DFT results

- monoclinic SnF₃ (C2/c): r²SCAN hole mass (at 13° from [10−1]) 2.7 m_e, hole mass (at 12° from [101]) 7.2 m_e, hole mass (along b) 8.6 m_e
- monoclinic MgAl₄O₇ (C2/c): r²SCAN hole mass (at 34° from the normal to the bc plane) 2.6 m_e, hole mass (along b) 6.6 m_e, hole mass (at 34° from c) 8.0 m_e
- trigonal CoRhIO₆ (P-31c): r²SCAN hole mass (in the ab plane) 5.5 m_e, hole mass (along c) 4.5 m_e
- monoclinic LiAg₂ScF₆ (P2₁/c): r²SCAN hole mass (along [10−1]) 18 m_e, hole mass (at 21° from the normal to the bc plane) 31 m_e
- Cs2CeCu3F12 (R-3m): r²SCAN hole mass (in the ab plane) 12 m_e
- triclinic C₁₄H₁₆N₈O₄Pt (P-1): r²SCAN+rVV10 hole mass (at 11° from [1−1−1]) 41 m_e
- monoclinic Na₃Rh₂VSe₆ (C2/m): r²SCAN hole mass (at 12° from a) 1.0 m_e, hole mass (along b) 1.6 m_e, hole mass (at 12° from the normal to the ab plane) 6.2 m_e
- Rb2BiSbO4 (C2): r²SCAN hole mass (at 13° from c) 1.0 m_e, hole mass (along b) 5.3 m_e, hole mass (at 13° from the normal to the bc plane) 9.3 m_e
- triclinic Cu₂Fe₅(PO₄)₆ (P-1): r²SCAN+U hole mass (along b) 30 m_e
- triclinic C₂₀H₂₂CdN₈O₆ (P-1): r²SCAN+rVV10 hole mass (at 14° from [110]) 4.2 m_e, hole mass (at 24° from [1−1−1]) 9.8 m_e, hole mass (at 13° from [1−11]) 30 m_e
- Sr4SbAsBr2 (P2/m): r²SCAN+rVV10 hole mass (along b) 0.37 m_e, hole mass (at 9° from [101]) 4.0 m_e, hole mass (at 7° from [10−1]) 12 m_e
- tetragonal FrNa₂PS₄ (I-42m): r²SCAN+rVV10 hole mass (in the ab plane) 1.6 m_e, hole mass (along c) 2.5 m_e
- orthorhombic Cs₂Pd₃Po₄ (Fmmm): r²SCAN+rVV10 hole mass (along b) 0.41 m_e, hole mass (along a) 0.47 m_e, hole mass (along c) 1.8 m_e
- orthorhombic Ba₃In₂As₄ (Pnnm): r²SCAN+rVV10 hole mass (along c) 0.17 m_e, hole mass (along b) 0.59 m_e, hole mass (along a) 5.3 m_e
- tetragonal NaYW₂O₈ (I-4): r²SCAN hole mass (in the ab plane) 2.5 m_e, hole mass (along c) 15 m_e
- monoclinic K₃IBrCl (P2₁/m): r²SCAN+rVV10 hole mass (along b) 0.59 m_e, hole mass (along a) 31 m_e
- AgHgGaBr4 (I-4): r²SCAN+rVV10 hole mass (in the ab plane) 1.0 m_e, hole mass (along c) 0.36 m_e
- RbLiCdCl4 (P21/m): r²SCAN+rVV10 hole mass (along b) 0.75 m_e, hole mass (at 2° from a) 5.0 m_e, hole mass (at 2° from the normal to the ab plane) 32 m_e
- K2SnAs2O6 (P-3m1): r²SCAN hole mass (in the ab plane) 3.2 m_e, hole mass (along c) 10 m_e
- Rb2NbCl6 (I4/mmm): r²SCAN+rVV10 hole mass (in the ab plane) 38 m_e
- rhombohedral Er₇IrI₁₂ (R-3): r²SCAN+rVV10 hole mass (in the ab plane) 2.5 m_e, hole mass (along c) 1.9 m_e
- monoclinic SiCl₄ (P2₁/c): r²SCAN+rVV10 hole mass (at 2° from [101]) 6.5 m_e, hole mass (along b) 8.3 m_e, hole mass (along [10−1]) 8.9 m_e
- trigonal NaHgNpCl₆ (P312): r²SCAN+rVV10 hole mass (in the ab plane) 10 m_e, hole mass (along c) 9.3 m_e
- hexagonal Mn₄Te₃Se (P-6m2): r²SCAN hole mass (in the ab plane) 0.24 m_e, hole mass (along c) 0.84 m_e
- monoclinic C₂₀H₂₂O₄ (C2): r²SCAN+rVV10 hole mass (along b) 2.5 m_e, hole mass (at 8° from [101]) 14 m_e
- orthorhombic CsKHgS₂ (Cmme): r²SCAN+rVV10 hole mass (along b) 2.0 m_e, hole mass (along c) 5.3 m_e, hole mass (along a) 5.9 m_e
- triclinic (H₃O)FeMo₂O₈·2H₂O (P1): r²SCAN+U+rVV10 hole mass (at 23° from [11−1]) 9.8 m_e, hole mass (at 11° from [101]) 13 m_e, hole mass (at 28° from [011]) 28 m_e
- tetragonal CrHfNbO₆ (P4₂nm): r²SCAN+U hole mass (in the ab plane) 5.9 m_e, hole mass (along c) 9.7 m_e
- trigonal RaSr₂P₂ (P-3m1): r²SCAN+rVV10 hole mass (in the ab plane) 1.2 m_e, hole mass (along c) 2.3 m_e
- monoclinic BiCdO₂Cl (P2₁/m): r²SCAN+rVV10 hole mass (along b) 1.8 m_e, hole mass (at 3° from c) 2.8 m_e, hole mass (at 3° from the normal to the bc plane) 5.1 m_e
- monoclinic C₄H₁₂Cu₂F₄N₂O₄ (C2/c): r²SCAN+rVV10 hole mass (at 16° from [101]) 3.4 m_e, hole mass (along b) 27 m_e
- monoclinic Na₂Cr₂SbS₆ (C2/m): r²SCAN hole mass (along b) 0.78 m_e, hole mass (along a) 1.4 m_e